{"formula": "TiTaMnFe", "sg": "F-43m, No. 216", "case": "Fe-57 Mossbauer data", "xc": "r²SCAN", "isomer shift against α-iron (Fe) [mm/s]": -0.26, "quadrupole splitting (Fe) [mm/s]": 0.00}